Simulation summary

Y4O (space group Pm-3m)
functional: r2SCAN
interband ε_2 at 0.5 eV: 43
interband ε_2 at 0.75 eV: 35
interband ε_2 at 1 eV: 31
interband ε_2 at 1.25 eV: 26
interband ε_2 at 1.5 eV: 17
interband ε_2 at 2 eV: 14

SrNi4Ge4 (strontium nickel germanide) (space group I4/m, no. 87)
functional: r2SCAN
interband ε_2 at 3 eV: 12
interband ε_2 at 5 eV: 9.4

Pd3AuBi2Sb6 (palladium gold bismuth antimonide) (space group R-3, no. 148)
functional: r2SCAN
interband ε_2 at 0.5 eV: 54
interband ε_2 at 0.75 eV: 36
interband ε_2 at 1 eV: 48
interband ε_2 at 1.25 eV: 47
interband ε_2 at 1.5 eV: 43
interband ε_2 at 2 eV: 33

Ba-Au-Zn compound BaAuZn11 (space group C2/m, no. 12)
functional: r2SCAN
interband ε_2 at 3 eV: 11
interband ε_2 at 5 eV: 3.3

Pt-Ag-Au compound PtAg2Au6 (space group C2/m, no. 12)
functional: r2SCAN
interband ε_2 at 3 eV: 7.6
interband ε_2 at 5 eV: 5.0

Eu-Rh-Al compound Eu3Rh4Al12 (space group P63/mmc, no. 194)
functional: r2SCAN
interband ε_2 at 3 eV: 19
interband ε_2 at 5 eV: 9.5

La3PS2 (space group Immm, no. 71)
functional: r2SCAN+rVV10
interband ε_2 at 3 eV: 4.3
interband ε_2 at 5 eV: 5.3

Sc-Au-Zn-Ga compound Sc3Au4Zn2Ga2 (space group P-3m1, no. 164)
functional: r2SCAN
interband ε_2 at 3 eV: 13
interband ε_2 at 5 eV: 7.1